DFT results

* hafnium titanium vanadium nitride (Hf2Ti3VN6) (space group P-3m1): r2SCAN+rVV10 volume of the unit cell 120.2 Å³, number of atoms in the cell 12
* Hf-Rh compound Hf7Rh3 (space group P63mc): r2SCAN unit cell volume (Z = 2) 403.2 Å³
* Li2GaAlSi2O8·2H2O (space group P21): r2SCAN cell volume V 428.8 Å³, number of atoms in the cell 40
* tungsten molybdenum sulfide (W2MoS6) (space group P3m1): LDA cell volume 152.9 Å³, number of atoms in the cell 9
* LiIrIn2 (space group Fm-3m): r2SCAN cell volume V 272.4 Å³, number of formula units Z 4
* barium zirconium titanium sulfide (Ba2ZrTiS6) (space group Fm-3m): r2SCAN+rVV10 volume of the conventional unit cell 944.2 Å³, number of atoms in the cell 40
* YAgSeS (space group Cm): r2SCAN unit cell volume (16 atoms) 396.9 Å³
* titanium sulfide (Ti3S4) (space group P63/m): r2SCAN volume of the conventional unit cell 265.3 Å³, number of formula units Z 2, volume per atom 18.95 Å³
* GeC (space group P3m1): r2SCAN volume of the conventional unit cell (28 atoms) 333.4 Å³, volume per atom 11.91 Å³
* barium strontium vanadium oxide (Ba6Sr4V6O25) (space group P3): r2SCAN cell volume 703.1 Å³, number of formula units Z 1
* Hg5ZnSe3Te3 (space group P3m1): PET-MAD-S 1.6 (machine-learned potential) cell volume V 377.3 Å³, number of formula units Z 1
* NaYPo2 (space group R-3m): r2SCAN unit cell volume (hexagonal axes, Z = 3) 408.0 Å³
* tetragonal BaO2: PET-OMAD-S+D3(BJ) (machine-learned potential) cell volume (6 atoms) 94.57 Å³
* Ru2GaAl (space group Fm-3m): PBEsol volume of the unit cell 212.2 Å³, number of formula units Z 4
* AgAuS2 (space group C2/m): r2SCAN unit-cell volume 168.5 Å³, number of formula units Z 2, volume per atom 21.06 Å³
* magnesium titanium oxide (MgTiO3) (space group P4mm): PBE unit cell volume 64.70 Å³, number of atoms in the cell 5, volume per atom 12.94 Å³